TaTiZn4 in F-43m, cubic
functional: r2SCAN
unscreened Drude plasma energy: 2.52 eV
first (lowest) plasmon energy: 15.62 eV
plasmonic FOM (−Re ε/Im ε) at 633 nm: 0.03
solar absorptance at zero transmittance: 42 %
fraction of daylight transmitted by a 10-nm-thick film: 25 %
mean imaginary part of the interband dielectric function from 800 to 2500 nm: 44

BiFeO6Sr2 in I4/m, tetragonal
functional: r²SCAN+SOC
magneto-crystalline anisotropy energy density K_MCA: -1.18 MJ/m³
magnetocrystalline energy: -0.97 meV per magnetic atom

MgPdZnZr in F-43m, cubic
functional: TM
N(E) within ~0.2 eV of E_F: 0.506 states/eV per atom
average v_F: 3.895 10⁵ m/s

CaMg2N2 in P-3m1, trigonal, point defect Va_Ca, at the allowed chemical potentials that minimize its formation energy
functional: r²SCAN with HSE06 band edges
remark: further charges may be stable
formation energy at the VBM for charge state -1: 5.28 eV
formation energy at the VBM for charge state -2: 5.99 eV

BeS5Zn4 in I-4m2, tetragonal
functional: r2SCAN
wavenumber of the most intense infrared band: 427 1/cm
intensity of the strongest IR band: 1236 km/mol
total integrated IR intensity: 3530 km/mol
largest ω_LO among the polar modes: 581 1/cm

LiNbO3-type LiO3Os in R3c, rhombohedral
functional: r2SCAN
Néel temperature: 669 K
mean-field ordering temperature: 883 K
Weiss temperature θ_W: -817 K
magnon bandwidth: 263 meV
maximum spin-wave velocity: 83 km/s

Mg8NiSn2 in Immm, orthorhombic
functional: r2SCAN
abs. cross section per particle volume (small sphere in water, 400–700 nm): 8.3 μm²/μm³
abs. cross section per particle volume (small sphere in water, 700–1350 nm): 3.2 μm²/μm³

N2NiZr in I41/amd, tetragonal
functional: r2SCAN
heat of formation: -0.95 eV per atom

La3AgAu3 in Imm2
functional: r2SCAN
cell volume per atom: 26.9 Å³ per atom

HgMg2PbTe4 in P2/m, monoclinic
functional: r2SCAN
highest Γ-point phonon frequency of the simulation cell: 253.4 1/cm

CoSiTb in Pnma, orthorhombic
functional: r2SCAN
remark: The state that began with all its spins parallel has moments of quite other sizes, and lies 35 meV per spin above this order in r2SCAN, which is far less than in the model. So its spins don't follow the model, and none of these values can be relied on
Néel temperature excluding 4f moments: 256 K
T_MF (4f moments excluded): 331 K
Curie-Weiss temperature Θ_CW (4f moments not included): -292 K
magnon bandwidth: 357 meV
maximum spin-wave velocity: 100 km/s

CaK2O6Pu in Fm-3m, cubic
functional: HSE06
calculated direct band gap: 2.45 eV
calculated band gap with SOC: 2.09 eV
calculated minimum direct band gap with spin-orbit coupling: 2.10 eV